La2NbRh3Be12 (P6/mmm) by r2SCAN meta-GGA => formation energy -0.39 eV/atom
cubic Pr3Au3Sb4 (I-43d) by r2SCAN+rVV10 => vibrational free energy (50 K) 18 meV/atom, vibrational free energy (100 K) 11 meV/atom, vibrational free energy (200 K) -17 meV/atom, vibrational free energy (298 K) -58 meV/atom, vibrational free energy (600 K) -226 meV/atom, vibrational free energy (1000 K) -509 meV/atom
Co8Ge (I4/mmm) by OFR2 => net magnetic moment 1.30 μB/atom
amorphous Ti50Zr50 by r2SCAN meta-GGA (remark: a learned potential made the glass) => harmonic heat capacity (100 K) 0.240 J/(g K), harmonic heat capacity (150 K) 0.295 J/(g K), harmonic heat capacity (200 K) 0.320 J/(g K), harmonic heat capacity (250 K) 0.333 J/(g K), harmonic heat capacity (300 K) 0.340 J/(g K), harmonic heat capacity (400 K) 0.348 J/(g K)
cubic ScAuZnIn (F-43m), (110) surface, 7.0 Å film by HSE06 hybrid DFT => work function 4.17 eV
monoclinic Tl3BSe3 (P21/m) by r2SCAN meta-GGA => shear modulus 5 GPa, Young's modulus 15 GPa
triclinic CaY3Ti4O12 (P1) by r2SCAN+U => elastic constant (C24) 9.7 GPa, elastic constant (C25) -3.9 GPa, elastic constant (C26) 4.6 GPa, elastic constant (C34) 7.9 GPa, elastic constant (C35) 7.8 GPa, elastic constant (C36) -4.5 GPa
monolayer PtSe2 in contact with Co(10-10) by r2SCAN+rVV10 => unrelaxed work of separation 1.55 J/m², spacing 1.97 Å, work function of the contact 4.80 eV, change of vacuum level on adding the sheet 0.157 eV
tetragonal La2CuZnAs2O2 (P-4m2), at 300 K by r2SCAN meta-GGA (remark: metallic, and in good metals electrons carry most of the heat; the lattice part leaves out scattering by electrons, so may be too high) => lattice thermal conductivity 4.9 W/(m K), isotopically pure lattice thermal conductivity 4.9 W/(m K), lattice thermal conductivity in 100 nm grains 3.6 W/(m K), lattice thermal diffusivity 2.4 mm²/s, isochoric heat capacity 2.03 MJ/(m³ K), heat capacity weighted anharmonic linewidth percent of frequency 2.5
cubic GaSb(110) with a monoclinic As2Se3(010) overlayer by r2SCAN+rVV10 with HSE06 band edges => valence offset (film less substrate) -1.12 eV, conduction offset (film less substrate) 0.23 eV
powellite (calcium molybdate), H interstitial by HSE06 hybrid DFT => emission width at 300 K (hole capture at charge 0) 0.72 eV
rhombohedral LiAgPb2F6 (R-3) by r2SCAN+SOC => r2SCAN gap with the coupling 3.35 eV